Calculated properties

Compound	Symmetry	Method	Result
ZnNiSi2O6	C2/c	PET-OMat-S (machine-learned potential)	unit cell volume 450.0 Å³; number of formula units Z 4; volume per atom 11.25 Å³
tetragonal MgZrNi2Bi2	P-4m2	r2SCAN+rVV10	unit cell volume (Z = 1) 119.0 Å³